Calculations on NbReO6 (P21/m) with r2SCAN+rVV10 yield a unit cell volume of 211.2 Å³, a number of formula units Z of 2 and a volume per atom of 13.20 Å³.

Calculations on Fe3Hf2Si (P63/mmc) with r2SCAN+rVV10 yield a volume of the unit cell of 168.2 Å³ and a number of atoms in the cell of 12.

Calculations on W with rev-vdW-DF2 yield a cell volume of 31.82 Å³ and a number of atoms in the cell of 2.

With DFT-PBEsol, we obtain for Ni5V (C2/m) a unit cell volume (12 atoms) of 127.3 Å³ and a volume per atom of 10.61 Å³.

Calculations on Sb3As (R-3m) with SCAN yield a cell volume V (hexagonal axes) of 684.3 Å³ and a number of atoms in the cell of 24.

Calculations on CuNiLaSi2 (P4/nmm) with SevenNet-0 (machine-learned potential) yield a volume of the unit cell (Z = 2) of 166.2 Å³ and a volume per atom of 16.62 Å³.

With r2SCAN+rVV10, we obtain for EuPbTe2 (P4/mmm) a unit-cell volume of 138.5 Å³ and a number of atoms in the cell of 4.

With DFT-PBE, we obtain for AgLiC12 (P6/mmm) a cell volume of 185.0 Å³ and a number of atoms in the cell of 14.

With DFT (LDA), we obtain for Si3GeN4O2 (P1) a unit cell volume (10 atoms) of 120.0 Å³.

With DFT-PBE, we obtain for InAs (I-4m2) a conventional cell volume (4 atoms) of 93.85 Å³.

Calculations on Zn3CaBa2O3S3 (R3) with MS1 yield a volume of the conventional unit cell (hexagonal axes) of 725.8 Å³ and a number of atoms in the cell of 36.

With revPBE+D3, we obtain for monticellite (CaMgSiO4) (Pnma) a volume of the unit cell (Z = 4) of 341.3 Å³.

With DFT-PBEsol, we obtain for Fe2Ag2TeS3 (C2) (remark: not the ground state; doubtful) a unit cell volume of 301.2 Å³ and a number of formula units Z of 2.

Calculations on SnSi2O5 (P21/c) with DFT-HSE06 yield a cell volume of 633.9 Å³ and a number of atoms in the cell of 32.

With revPBE+D3(BJ), we obtain for InP a unit cell volume of 204.8 Å³, a number of formula units Z of 4 and a volume per atom of 25.60 Å³.

With DFT-r2SCAN, we obtain for GaAu4Ag5 (P-1) a unit cell volume (10 atoms) of 172.3 Å³.

Calculations on TaCl4 (C2/m) with DFT-HSE06 yield a unit cell volume (20 atoms) of 613.2 Å³.

With DFT-HSE06, we obtain for zeta-Nb2O5 a unit cell volume (Z = 4) of 337.1 Å³.

With MACE-MPA-0 (machine-learned potential), we obtain for Mo3NiSe8 (R-3) a cell volume V (hexagonal axes) of 682.4 Å³ and a number of formula units Z of 3.

With DFT-r2SCAN, we obtain for Pt2Bi5O12 (C2/m) a unit cell volume (38 atoms) of 552.5 Å³.

Calculations on CoIr2Nb (Ama2) with PET-OMat-S (machine-learned potential) yield a conventional cell volume of 228.9 Å³, a number of formula units Z of 4 and a volume per atom of 14.31 Å³.

With r2SCAN+D3(BJ), we obtain for Hf2PSeS (P1) a unit cell volume (15 atoms) of 315.2 Å³.

With DFT (LDA), we obtain for Al4Si (I4/m) a cell volume V (10 atoms) of 151.6 Å³ and a volume per atom of 15.16 Å³.

With DFT-PBEsol, we obtain for GaKPo2 (I4/mcm) a volume of the conventional unit cell of 530.9 Å³ and a number of formula units Z of 4.

Calculations on wurtzite CdTe (P63mc) with DFT-r2SCAN yield a conventional cell volume of 141.1 Å³ and a number of formula units Z of 2.

Calculations on Fe2Pu (P63/mmc) with DFT-r2SCAN (remark: doubtful: the cells may be in different spin or electronic states, so their differences needn't come from the stated change) yield a unit cell volume (12 atoms) of 155.9 Å³.

Calculations on NpHg2Cd2 (R-3m) with DFT-r2SCAN yield a unit-cell volume (hexagonal axes, 15 atoms) of 365.9 Å³ and a volume per atom of 24.39 Å³.

Calculations on Zn2Hg3MgS2Se4 (P1) with DFT-PBEsol yield a conventional cell volume of 297.6 Å³ and a number of atoms in the cell of 12.

With r2SCAN+rVV10, we obtain for BiCuBa (P63/mmc) a conventional cell volume (6 atoms) of 181.5 Å³.

With DFT-PBEsol, we obtain for HfSr2GeO6 (Fm-3m) a unit-cell volume (Z = 4) of 489.0 Å³.

Calculations on Cu3NiRu3 (Fmm2) with SevenNet-0 (machine-learned potential) yield a cell volume of 360.9 Å³ and a number of formula units Z of 4.

With r2SCAN+D3(BJ), we obtain for C5H5ClIN (P21/m) a cell volume of 363.4 Å³ and a number of atoms in the cell of 26.